DFT results

compound; symmetry; case; functional; remark; result
monoclinic diarsenic triselenide; P21/c; C-for-Se substitution; r²SCAN+rVV10, against HSE06's band edges; -; "defect's acceptor level, above the valence-band top 1.55 eV; defect's deepest level, from the nearer band edge 0.45 eV; peak of the defect's emission 0.99 eV; defect's classical barrier to capture 0.76 eV"
MnSe3Ti; C2/m; -; DFT-HSE06; -; calculated band gap 0.58 eV
(10-10) Al2Mo3Ti3 surface; R32; slab thickness = 10.2 Å; DFT-PBEsol; -; calculated band gap 0.00 eV
Sr2CuGeSi2; Fmmm; (010) surface; DFT-r2SCAN; -; surface energy 1.16 J/m²
Rb2WO4 (dirubidium tungstate); C2/m; -; DFT-r2SCAN; -; distance to the next valence band 0.07 eV
(001) Co5Na2O10 surface; P-1; -; r²SCAN+U+rVV10; -; surface ionization energy 3.68 eV
LaTi3; P-6m2; -; DFT-PBEsol; -; lowest optical phonon at the zone centre (negative if imaginary) 33.88 cm⁻¹
LaRu2B2; Fddd; -; DFT-r2SCAN; -; "states at the Fermi level per eV per atom of its element (La 5d) 0.25; states at the Fermi level per eV per atom of its element (La 4f) 0.065; states at the Fermi level per eV per atom of its element (Ru 4d) 0.50; states at the Fermi level per eV per atom of its element (B 2p) 0.18"
AgIr2Sc3; P4/mmm; -; DFT-PBEsol; -; bulk modulus 134 GPa
CoFe4Pd3; P4/mmm; -; PBEsol+DMFT; -; "largest lasting moment of a d shell in the paramagnet 2.803 μB; largest instantaneous moment of a d shell 2.936 μB"
ZrO(SO4) (zirconyl sulphate); C2/c; -; r²SCAN + spin-orbit coupling; -; "valence spin splitting 0.00 meV; valence spin splitting coefficient α 0.00 eV Å; conduction spin splitting 0.00 meV; conduction spin splitting coefficient α 0.00 eV Å"
CuGaO4Pt; Imma; calculated at 300 K; DFT-r2SCAN; -; "lattice thermal conductivity (a) 6.8 W/(m K); lattice thermal conductivity (b) 8.4 W/(m K); lattice thermal conductivity (c) 6.6 W/(m K)"
ScRhSn; P63/mmc; -; DFT-r2SCAN; -; "electrons per atom (filled shells, Sc 3d) 1.8; band centre from the Fermi level (filled shells, Sc 3d) -2.18 eV; electrons per atom (filled shells, Rh 4d) 8.5; band centre from the Fermi level (filled shells, Rh 4d) -2.48 eV; electrons per atom (filled shells, Sn 5s) 1.4; band centre from the Fermi level (filled shells, Sn 5s) -8.18 eV"
Bi2Hf6Ru; P-62m; -; DFT-r2SCAN; -; "absorption of a small sphere in water (400 to 700 nm) 13 μm²/μm³; absorption of a small sphere in water (700 to 1350 nm) 4.8 μm²/μm³"
CaCl2CsH; P4/mmm; -; r²SCAN+rVV10; -; "hole mass (in the ab plane) 2.2 m_e; hole mass (along c) 0.46 m_e"
Cl6Cs2Rb3Tl; C2/m; -; r²SCAN+rVV10; -; electron effective mass 0.83 electron masses
BaO5Sr4; C2/m; -; DFT-r2SCAN; -; calculated band gap 3.41 eV
Tl6PoO6; R-3; -; DFT-r2SCAN; -; "electrons per atom (filled shells, O 2p) 4.9; band centre from the valence band top (filled shells, O 2p) -2.23 eV"
F4MnNa; P21/c; -; r²SCAN+U; -; "energy above hull 0.0 meV/atom; density 3.32 g/cm³"
Cl6PuTlY; P-31c; -; r²SCAN+U; -; volume 33.6 Å³ per atom
bismuthinite (bismuth sulphide); -; Sn-for-Bi substitution, 4c site (0.01, 0.25, 0.17); r²SCAN+rVV10 with HSE06 band edges; further charges may be stable; emission width at 300 K (electron capture at charge 0) 0.33 eV
Cu2GaInSe2Te2; C2; Si-for-Ga substitution; DFT-HSE06; -; "transition level above valence band (+1/0) 0.97 eV; transition level below conduction band (+1/0) 0.00 eV"
SrY3Zn2; P4/mmm; -; DFT-PBEsol; -; volume 27.3 Å³ per atom
baddeleyite-type hafnium(IV) oxide; -; pair made of interstitial F and a C-for-O substitution; DFT-r2SCAN; C_O–F_i can rearrange into a lower defect; metastable transition level above valence band (-2/-3) 2.42 eV
Mn6AlSb; P4/mmm; -; DFT-r2SCAN; -; "density 6.47 g/cm³; energy above competing phases 33 meV/atom; cohesive energy 3.31 eV/atom; states at Fermi level 0.40 per eV per atom"
trigonal SiO2(01-11)/cubic C(110) stack; -; -; r²SCAN+rVV10; -; "work of separation 1.58 J/m²; shortest distance across 1.41 Å"
LaMgCu2Ga2; P-3m1; -; DFT-r2SCAN; -; states at the Fermi level 0.55 per eV per atom
AgOsCl6; P42/m; -; DFT-r2SCAN; -; distance to the next valence band of its spin 0.00 eV
hafnon (hafnium(IV) silicate); -; pair made of a P-for-Si substitution and a F-for-O substitution; DFT-HSE06; "some electrons of F_O–P_Si(-6) may be the host's own; F_O–P_Si(-6) may not be converged; the host may rearrange around F_O–P_Si(-6); the host may rearrange around F_O(-1); some electrons of P_Si(-5) may be the host's own; P_Si(-5) may not be converged"; binding energy (positive if they attract) (Fermi level at the conduction band's bottom) 1.39 eV
Al3NiPtRh; P4mm; -; DFT-r2SCAN; doubtful: it includes the strain energy of another functional's geometry; formation energy -0.94 eV per atom
AuF6Sb; Fm-3m; -; DFT-r2SCAN; has imaginary modes; "most imaginary phonon frequency -36 cm-1; highest phonon frequency 649 cm-1; highest longitudinal phonon frequency at gamma 645 cm-1"
(10-14) NaS2Tm surface; R-3m; outermost layer S, subsurface NaTm, from the bulk band edges; DFT-r2SCAN; 4f levels left out; surface electron affinity 2.76 eV